With MACE-MPA-0 (machine-learned potential), we obtain for monoclinic N2 Nb1 Ta1 in Pm, No. 6 a cell volume V of 136.5 Å³ and a number of formula units Z of 3.